Formula  Space group  Case  Theory  Remark  Result
Ni₂Sn₅  I4/mmm  (0 0 1) surface plane  the study of adsorption in HSE06+D4 (starting from r2SCAN's structures)  -  adsorption energy of H by HSE06+D4 0.45 eV
Rb₂GdInO₄  P3̄m1  -  r2SCAN meta-GGA  -  energy above hull 17 meV/atom; cohesive energy 4.69 eV/atom; density 6.34 g/cm³
La3ScO6  Ia-3  -  HSE06 hybrid DFT  -  volume 17 Å³/atom
Sc₃Co₃Ga₂Sn  P6̄2m  -  r2SCAN meta-GGA  -  volume 17 Å³/atom
PdAgAu₆  P4/mmm  -  r2SCAN meta-GGA  metallic, and in good metals electrons carry most of the heat  bulk over shear modulus 5.75; longitudinal sound speed 3.31 km/s; transverse sound speed 1.25 km/s; mean sound speed 1.41 km/s; Debye temperature 163 K; minimum lattice thermal conductivity 0.49 W/(m K)
trimagnesium dinitride  P6₃/mmc  at T = 300 K  r2SCAN meta-GGA  -  frequency below which heat is carried (50%) 120 cm-1; frequency below which heat is carried (90%) 330 cm-1
Sc₆CoRh₂  Fmmm  -  r2SCAN meta-GGA  -  elastic constant (C44) 46.9 GPa; elastic constant (C55) 63.2 GPa; elastic constant (C66) 47.1 GPa
ScMgNi2  P4/mmm  -  r2SCAN meta-GGA  -  field gradient Vzz (Sc) 0.35 ×10²¹ V/m²; field gradient's asymmetry (Sc) 0.00; quadrupole coupling size (Sc) 1.84 MHz; highest NQR line (Sc) 0.395 MHz; field gradient Vzz (Mg) 0.00 ×10²¹ V/m²; field gradient Vzz (Ni) -0.78 ×10²¹ V/m²
Rb₂ZrW₃O₁₂  C2  -  r2SCAN shifted to the HSE06 gap  -  refractive index at 589 nm (along b) 2.00; refractive index at 589 nm (at 54° from c) 2.06; refractive index at 589 nm (at 19° from a) 2.11
TlTaSBr₄  C2  -  r2SCAN+rVV10  -  energy above hull 24 meV/atom; cohesive energy 3.83 eV/atom; density 5.95 g/cm³; formation energy with spin-orbit coupling -0.989 eV/atom
MgCuAgAu  F4̄3m  -  r2SCAN meta-GGA  -  elastic constant (C11) 113 GPa; elastic constant (C12) 107 GPa; elastic constant (C44) 63.1 GPa
interface of In₀.₅Al₀.₅As₀.₆₂₅Sb₀.₃₇₅ with In₀.₂₅Al₀.₃₁₂₅Ga₀.₄₃₇₅As grown on InP(001)  -  -  HSE06 with spin–orbit coupling  -  electron barrier from the first layer into the second -0.277 eV; hole barrier from the first layer into the second 0.342 eV; calculated first layer's gap 1.044 eV; calculated second layer's gap 1.110 eV